O8 Sr3 Ta2 in C2/c / DFT (r2SCAN) / bulk over shear modulus 2.42 / longitudinal sound speed 4.84 km/s / transverse sound speed 2.50 km/s / mean sound speed 2.80 km/s / Debye temperature 335 K / minimum lattice thermal conductivity 0.89 W/(m K)
amorphous Si63Al17Ca10Ge10 oxide / r2SCAN+rVV10 (remark: a learned potential made the glass; this method failed its lab check; its conductivities tend to be low) / Allen-Feldman thermal conductivity (100 K) 0.433 W/(m K) / Allen-Feldman thermal conductivity (150 K) 0.589 W/(m K) / Allen-Feldman thermal conductivity (200 K) 0.695 W/(m K) / Allen-Feldman thermal conductivity (250 K) 0.771 W/(m K) / Allen-Feldman thermal conductivity (400 K) 0.906 W/(m K) / Allen-Feldman thermal conductivity (500 K) 0.955 W/(m K)